{"compound": "ordered KBr0.5Cl0.5", "space_group": "P4/mmm, #123", "method": "PET-OMAD-S (machine-learned potential)", "volume of the unit cell [Å³]": 131.6, "number of atoms in the cell": 4, "volume per atom [Å³]": 32.90}
{"compound": "ZrNI", "space_group": "P-3m1, #164", "method": "r²SCAN+rVV10", "unit cell volume (Z = 2) [Å³]": 132.1}
{"compound": "pyrochlore Y2V2O7", "method": "r²SCAN", "volume of the unit cell [Å³]": 1000, "number of atoms in the cell": 88, "volume per atom [Å³]": 11.37}
{"compound": "Sr2Pd2Sb", "space_group": "C2/c, #15", "method": "r²SCAN+rVV10", "unit cell volume [Å³]": 493.8, "number of formula units Z": 4}